When ScInS<sub>2</sub> (P6<sub>3</sub>/mmc) is calculated with DFT-HSE06, the magnetic moment is 0.00 μB/formula unit.
We ran DFT-PBE on LaTa2 (Fd-3m) and found that its magnetic moment is 0.00 μB/formula unit.